Calculated properties

| Compound | Space group | Functional | Remark | Result |
|---|---|---|---|---|
| rhombohedral ZrEuP$_2$ | R$\bar{3}$m | r²SCAN | - | total magnetic moment per formula unit 0.00 μB |
| trigonal Zr$_3$VSe$_5$Te$_3$ | P3m1 | rVV10 | another spin order may be lower | net moment per formula unit 1.25 μB |
| Sr3InCrO6 | R-3c | PBE+U | - | total magnetic moment per formula unit 0.00 μB |
| monoclinic B$_5$CN | C2 | GGA-PBE | - | magnetic moment 0.00 μB per formula unit |
| Fe3Sn4 | C2/m | r²SCAN | - | total spin moment per formula unit 0.00 μB |
| tetragonal Pd$_2$Os$_4$P$_3$ | I4/mmm | r²SCAN | - | net moment 0.00 μB/formula unit |
| monoclinic K$_3$P$_2$ | C2/c | r2SCAN+rVV10 | - | magnetic moment per formula unit 0.99 μB |
| orthorhombic Co$_5$Fe$_3$ | Pmm2 | r²SCAN | another spin order may be lower | magnetic moment 16.09 μB per formula unit |
| tetragonal PtU$_2$C$_2$ | I4/mmm | GGA-PBEsol | the magnetic order is undecided | magnetic moment 2.36 μB/formula unit |
| triclinic Pb$_4$Fe$_7$V$_2$O$_{17}$ | P1 | PBE+U | another spin order may be lower | net magnetic moment 6.0 μB per formula unit |
| monoclinic Ga$_3$NiHf$_2$ | Cm | r²SCAN | - | net magnetic moment 0.00 μB per formula unit |
| alpha-VAgO$_3$ | - | r2SCAN+U | - | magnetic moment per formula unit 0.00 μB |
| tetragonal GdLiCl$_4$ | I4$_1$/a | r²SCAN | - | net moment per formula unit 7.00 μB |
| monoclinic MnMgF$_4$ | C2/c | r2SCAN+U | - | net magnetic moment 0.00 μB per formula unit |
| trigonal SrNa$_2$Se$_2$ | P$\bar{3}$m1 | r2SCAN+rVV10 | - | total spin moment 0.00 μB per formula unit |
| hexagonal NbC | P6$_3$/mmc | r²SCAN | - | total magnetic moment per formula unit 0.00 μB |